First-principles data

Compound & Space group & Case & Method & Remark & Result \\
\hline
Tm3B5O12 & Pmna & Zr on Tm's site, site 4e at 0.13 0 0, in the growth that favours it most & r2SCAN with HSE06 band edges & - & formation energy with Fermi level at valence band top (charge +1) -3.74 eV; formation energy with Fermi level at valence band top (charge 0) 1.17 eV; formation energy with Fermi level at valence band top (charge -1) 8.26 eV \\
HfO2(110) [Fm-3m]/NbRuSb(110) [F-43m] & - & - & r2SCAN+rVV10 & - & work of separation 1.96 J/m²; shortest distance across 1.96 Å; interface dipole -1.39 eV \\
Ra2YCr3O8 & P4/mmm & - & r2SCAN+U & - & calculated band gap 0.0 eV \\
orthorhombic Hf6Fe5Ga & Immm, no. 71 & - & r2SCAN & - & magnetic moment 0.0 μB/atom \\
monoclinic Rb2AgHgCl6 & P21/c, no. 14 & - & r2SCAN+rVV10 & - & electrons per atom (filled shells, Cl 3p) 5.6; band centre from the valence band top (filled shells, Cl 3p) -2.25 eV \\
hexagonal WC & P-6m2 & - & r2SCAN+SOC & The undoped crystal's own electrons and holes change the coefficient by 10 μV/K or more up to 10²¹ per cm³ at 300 K, up to 10²¹ at 600 K and up to 10²¹ at 900 K, and the second set's often at heavier doping and lower temperature too. Those values hang on the overlap, and on giving electrons and holes the same relaxation time. r2SCAN can close a real gap. HSE06 gives these bands no gap & undoped Seebeck coefficient (a, 300 K) 15 μV/K; undoped Seebeck coefficient (a, 600 K) 27 μV/K; undoped Seebeck coefficient (a, 900 K) 35 μV/K; undoped Seebeck coefficient (c, 300 K) 7 μV/K; undoped Seebeck coefficient (c, 600 K) 13 μV/K; undoped Seebeck coefficient (c, 900 K) 19 μV/K \\
Ti5Si3/4H-SiC(000-1) interface & - & - & r2SCAN & - & interface energy 2.22 J/m² \\
monoclinic Ca3Pd7As4 & C2/m, no. 12 & - & r2SCAN+DMFT at 600 K with a fixed double counting, paramagnetic & - & paramagnet's gap by DMFT 0.0 eV; mass enhancement by DMFT 1.03; instantaneous local moment by DMFT 0.705 μB; lasting local moment by DMFT 0.03 μB \\